DFT results

crystal  space group  case  theory  remark  result
In2Se  Cmcm  -  r2SCAN+rVV10  -  average Bader volume of In 24.6 Å³; average Bader volume of Se 29.5 Å³
rhombohedral TiBaO$_3$  -  titanium interstitial ($\mathrm{Ti_{i}}$)  r2SCAN with HSE06 band edges  further charges may be stable  (+4/+3) CTL above the VBM 2.26 eV; (+3/+2) CTL above the VBM 3.65 eV; (+3/+2) CTL below the CBM 0.31 eV
Rh$_2$BaGe$_4$S$_6$  No. 61  hydrogen at an interstitial site ($\mathrm{H_{i}}$), in the growth limit that most favours this defect  r2SCAN with HSE06 band edges  further charges may be stable  formation energy (charge +1, Fermi level at VBM) 0.31 eV; formation energy (charge -1, Fermi level at VBM) 3.10 eV
TiV2Co6Sn3  Immm  at 8 GPa  r²SCAN  -  net magnetization 0.7 Bohr magnetons per atom